Simulation summary

At the HSE06 hybrid DFT level, Ca1 K2 Se4 Sn1 in No. 10 shows a unit cell volume of 230.8 Å³ and a number of formula units Z of 1.
At the r2SCAN-L level, Nb2SiSb3 in P-4m2 shows a unit-cell volume (Z = 1) of 122.9 Å³.
According to SevenNet-0 (machine-learned potential), Au7 Hf1 Pt1 in No. 44 has a unit cell volume (Z = 2) of 324.8 Å³ and a volume per atom of 18.04 Å³.
At the HSE06+D3 level, cerium vanadate in No. 141 shows a unit cell volume (24 atoms) of 346.3 Å³.
At the HSE06 hybrid DFT level, Pd8TeS in P-4 shows a conventional cell volume of 159.0 Å³ and a number of formula units Z of 1.
At the DFT (PBE) level, NdAlO3 in R-3c shows a cell volume (hexagonal axes) of 326.7 Å³ and a number of formula units Z of 6.
At the r2SCAN meta-GGA level, BaMnPdAs2 in P4/nmm shows a unit cell volume (10 atoms) of 220.7 Å³.
According to HSE06 hybrid DFT, Ag1 Al1 Cl6 Fr1 K1 in No. 216 has a unit cell volume of 1075 Å³ and a number of atoms in the cell of 40.
According to LAK, Al1 Ga1 Mg1 Se3 Te1 in No. 1 has a volume of the unit cell (Z = 1) of 197.9 Å³.
At the HSE06 hybrid DFT level, K1 Nb1 O9 Rb2 Ta2 in No. 156 shows a conventional cell volume (15 atoms) of 197.6 Å³ and a volume per atom of 13.17 Å³.
According to HSE12s, Ag1 Au3 Mg2 Y2 in No. 107 has a cell volume of 335.0 Å³ and a number of formula units Z of 2.
At the DFT (PBE) level, ZrReP in Pnma shows a unit cell volume of 190.1 Å³ and a number of formula units Z of 4.
At the r2SCAN+SOC level, Cd1 P4 S1 Tl4 in No. 160 shows a cell volume (hexagonal axes) of 809.2 Å³ and a number of atoms in the cell of 30.
According to EAM (force field), Ag1 Au3 Ni2 in No. 123 has a unit cell volume of 89.92 Å³ and a number of atoms in the cell of 6.
According to BEEF-vdW, L12 ScPt<sub>3</sub> has a cell volume of 65.36 Å³ and a number of formula units Z of 1.
According to PBE+D3, CuPt-ordered In<sub>2</sub>AsSb has a cell volume (hexagonal axes) of 390.4 Å³ and a number of formula units Z of 3.
According to rev-vdW-DF2, WSSe in Pm has a cell volume V (12 atoms) of 231.7 Å³.
At the r2SCAN meta-GGA level, C2 In1 Se1 Ti4 in No. 187 shows a unit cell volume of 114.0 Å³ and a number of formula units Z of 1.
At the DFT (PBEsol) level, Al2 Au3 Ga1 Ta3 Zn3 in No. 2 shows a unit cell volume (Z = 2) of 375.8 Å³.
At the DFT (PBEsol) level, Ti2Ru3IrAl2 in P4/mmm shows a unit cell volume (8 atoms) of 109.6 Å³.
According to r2SCAN meta-GGA, InGaP2 in P-4m2 has a unit cell volume of 184.1 Å³ and a number of atoms in the cell of 8.
At the PET-OMAD-S (machine-learned potential) level, Zr2ZnIn in P4/mmm shows a unit cell volume (Z = 1) of 77.88 Å³.
According to rigid-ion Morse (force field), Ba2ZrTiO6 in P4/mmm has a unit cell volume of 137.7 Å³ and a number of formula units Z of 1.
According to SG4, Ag2 Mg1 Sc1 in No. 123 has a volume of the unit cell (Z = 1) of 74.77 Å³.